Calculated properties

crystal  space group  functional  result
RbBeF3  #19  r2SCAN + SOC  spin splitting of the valence band 5 meV; spin splitting ΔCB 0.00 meV
Ag2HfTe3  #12  r2SCAN + SOC  spin splitting of the valence band 0.00 meV; valence-band spin-splitting constant 0.00 eV Å; spin splitting ΔCB 0.00 meV; spin-splitting coefficient αCB 0.00 eV Å
RbPaGeO5  #15  r2SCAN + SOC  spin splitting of the valence band 0.00 meV; valence-band spin-splitting constant 0.00 eV Å; spin splitting ΔCB 0.00 meV; spin-splitting coefficient αCB 0.00 eV Å
Rb2TlZnCl5  #140  r2SCAN + SOC  spin splitting of the valence band 0.00 meV; valence-band spin-splitting constant 0.00 eV Å; spin splitting ΔCB 0.00 meV; spin-splitting coefficient αCB 0.00 eV Å